DFT results

We ran PBEsol+DMFT on MoTaN in Cm and found that its electronic specific-heat coefficient γ is 5.205 mJ/(mol K²). We ran PBEsol+DMFT on vanadium sesquioxide(100) surface (V2O3) in C2/m (5.0 Å film) and found that its electronic specific-heat coefficient γ is 33.280 mJ/(mol K²). We ran PBEsol+DMFT on NiIr in P4/mmm and found that its electronic specific-heat coefficient γ is 5.958 mJ/(mol K²). We ran PBEsol+DMFT on ZnCoRhTa in F-43m (+2.4% biaxial strain in the (110) plane) and found that its electronic specific-heat coefficient γ is 12.544 mJ/(mol K²).